{"formula": "P-6m2 WN(10-10) on Imma Zn2SnO4(010) [spinel (110)]", "xc": "r2SCAN+rVV10 with HSE06 band edges", "remark": "this method failed a lab check: a barrier's change between two metals on one substrate", "n-type barrier height [eV]": 0.10, "p-type barrier height [eV]": 2.72}
{"formula": "amorphous Hf0.8Ti0.2O2 in contact with 4H-SiC", "xc": "r2SCAN with hybrid band edges", "remark": "a learned potential made the glass; this method failed a lab check: barrier for electrons", "conduction-band offset (Hf0.8Ti0.2O2 minus 4H-SiC) [eV]": 0.417}
{"formula": "tetragonal TiAlN2 (001) [rock salt (100)]/cubic YAG (110) contact", "xc": "r2SCAN+rVV10 with HSE06 band edges", "remark": "this method failed a lab check: a barrier's change between two metals on one substrate", "n-type barrier height [eV]": 0.93, "p-type barrier height [eV]": 5.32}
{"formula": "tin on top of c-BN (110)", "xc": "r2SCAN with HSE06 band edges", "remark": "this method failed its lab check", "n-type barrier height [eV]": 2.54, "p-type barrier height [eV]": 3.24}
{"formula": "fcc nickel (110)/tetragonal AlInAs2 (100) [zincblende (110)] contact", "xc": "r2SCAN+rVV10 with HSE06 band edges", "remark": "this method failed a lab check: a barrier's change between two metals on one substrate", "n-type barrier height [eV]": 0.59, "p-type barrier height [eV]": 0.81}
{"formula": "Au(111) on HfO2(111) (baddeleyite structure)", "xc": "r2SCAN+rVV10 with HSE06 band edges", "n-type barrier height [eV]": 2.39, "measured": "Au on HfO2: Schottky barrier for electrons 3.7 eV (film, internal photoemission)"}
{"formula": "hexagonal terbium (0001)/rhombohedral Ba3Nb2O8 (0001) contact", "xc": "r2SCAN+rVV10 with HSE06 band edges", "remark": "this method failed a lab check: a barrier's change between two metals on one substrate; 4f levels left out", "n-type barrier height [eV]": 1.60, "p-type barrier height [eV]": 4.59}
{"formula": "niobium diselenide contact to monolayer gallium telluride", "xc": "r2SCAN+rVV10 with HSE06 band edges", "remark": "this method failed a lab check: a barrier's change between two contacts, against spectra", "n-type barrier height [eV]": 1.653, "p-type barrier height [eV]": 0.469}
{"formula": "tetragonal pentamolybdenum trisilicide (110)/orthorhombic Ba2ZnSb2 (010) contact", "xc": "r2SCAN+rVV10 with HSE06 band edges", "remark": "this method failed a lab check: a barrier's change between two metals on one substrate", "n-type barrier height [eV]": 0.129, "p-type barrier height [eV]": 0.486}
{"formula": "Pmmn Ag3Sn(021) on Cm B4C(010)", "xc": "r2SCAN+rVV10 with HSE06 band edges", "remark": "this method failed a lab check: a barrier's change between two metals on one substrate", "n-type barrier height [eV]": 2.07, "p-type barrier height [eV]": 1.71}
{"formula": "zinc on top of zinc sulfide (001)", "xc": "r2SCAN with HSE06 band edges", "remark": "this method failed a lab check: a barrier's change between two contacts on one III–V crystal; this method failed a lab check: a barrier's change between two nitrides or other such compounds on Si or Ge", "n-type barrier height [eV]": 1.20, "p-type barrier height [eV]": 2.16}
{"formula": "Fm-3m ScS(100) on F-43m TaRuSb(110)", "xc": "r2SCAN+rVV10 with HSE06 band edges", "remark": "this method failed a lab check: a barrier's change between two metals on one substrate", "n-type barrier height [eV]": 0.46, "p-type barrier height [eV]": 0.79}
{"formula": "monolayer MoSe2 on AuAl2(111)", "xc": "r2SCAN+rVV10 with HSE06 band edges", "remark": "this method failed a lab check: a barrier's change between two contacts, against spectra", "n-type barrier height [eV]": 0.653, "p-type barrier height [eV]": 1.152}
{"formula": "MoNi3 on GaP(110)", "xc": "r2SCAN with HSE06 band edges", "remark": "this method failed its lab check", "n-type barrier height [eV]": 1.24, "p-type barrier height [eV]": 0.99}
{"formula": "tetragonal molybdenum disilicide (110)/tetragonal praseodymium oxytelluride (103) contact, lattice match 2", "xc": "r2SCAN+rVV10 with HSE06 band edges", "remark": "this method failed a lab check: a barrier's change between two metals on one substrate; 4f levels left out", "n-type barrier height [eV]": 0.906, "p-type barrier height [eV]": 1.34}
{"formula": "PdPb2 on top of silicon (111)", "xc": "r2SCAN with HSE06 band edges", "remark": "this method failed its lab check", "n-type barrier height [eV]": 0.64, "p-type barrier height [eV]": 0.48}